Calculated properties

compound & symmetry & method & remark & result \\
\hline
KLiIn2O4 & Cmcm & r2SCAN & - & average electron effective mass 0.26 m0 \\
P4/nmm WO3(001) on Pna21 CdP2(100) & - & r²SCAN+rVV10 & - & ideal work of separation (W$_{sep}$) 0.56 J/m2; minimum distance across the interface d$_{min}$ 2.24 Å; interfacial dipole energy 1.57 eV \\
TiNi$_{3}$Au$_{2}$ & Cmmm & HISS & - & mean atomic volume 13.3 Å^3/atom \\
TmHo$_{2}$K$_{3}$Se$_{6}$ & C2/m & HSE06 & 4f levels left out & computed E$_{g}$^dir 3.31 eV \\